Calculated properties

r2SCAN+rVV10 predicts that Cs2MnCl4F2 [I4/mmm] has a total magnetic moment per formula unit of 0.00 μB.
HSE06 gives trigonal Hf$_{2}$Se$_{3}$Te$_{3}$V [No. 156] (remark: another spin order may be lower) a total magnetic moment per formula unit of 1.36 μB.
r2SCAN gives hexagonal PTiV [No. 189] a total magnetic moment per formula unit of 1.24 μB.
r2SCAN predicts that rhombohedral BaO$_{11}$P$_{2}$Ta$_{2}$ [No. 166] has a total magnetic moment per formula unit of 0.00 μB.
r2SCAN+rVV10 gives RbBa4Bi3O [I4/mcm] a total magnetic moment per formula unit of 0.00 μB.
WC gives tetragonal AlMnNi$_{2}$ [No. 123] a total magnetic moment per formula unit of 4.19 μB.
r2SCAN+rVV10 gives orthorhombic AuInMgSe$_{2}$ [No. 49] a total magnetic moment per formula unit of 0.00 μB.
r2SCAN gives Li3Cd2RuO6 [C2/m] a total magnetic moment per formula unit of 0.00 μB.